Calculated properties

Compound & Symmetry & Case & Theory & Remark & Result \\
\hline
Zr$_{4}$CN$_{3}$ & Cmmm & - & DFT-HSE06 & - & density of states within about 0.2 eV of the Fermi level 0.241 states/eV per atom \\
Ta$_{2}$InC & P6$_{3}$/mmc & - & DFT-PBEsol & - & density of states within about 0.2 eV of the Fermi level 0.398 states/eV per atom \\
Hf$_{2}$MoRu & P4/mmm & - & DFT (LDA) & - & density of states within about 0.2 eV of the Fermi level 0.783 states/eV per atom; mean Fermi velocity 5.360 10⁵ m/s \\
TiIr & P4/mmm & -0.8% uniaxial strain parallel to [001] & vdW-DF-cx & - & density of states within about 0.2 eV of the Fermi level 0.977 states/eV per atom; mean Fermi velocity 4.227 10⁵ m/s; uniaxial stress, positive in tension -1.757 GPa \\
InAgSn$_{8}$ & C222 & using the AgAuSn$_{8}$ cell parameters & vdW-DF-cx & - & density of states within about 0.2 eV of the Fermi level 0.484 states/eV per atom \\
Sc$_{2}$ZrCo$_{3}$ & P4/mmm & - & vdW-DF-cx & doubtful & density of states within about 0.2 eV of the Fermi level 0.712 states/eV per atom; spin polarisation near the Fermi level 9.79 % \\
VPd$_{2}$Cu & - & slab model of the (110) surface, film thickness ~8 Å & SG4 & - & density of states within about 0.2 eV of the Fermi level 0.912 states/eV per atom \\
NbNiAl$_{2}$ & Pmmn & using the NbNiCu$_{2}$ cell parameters & DFT-HSE06 & - & density of states within about 0.2 eV of the Fermi level 0.431 states/eV per atom \\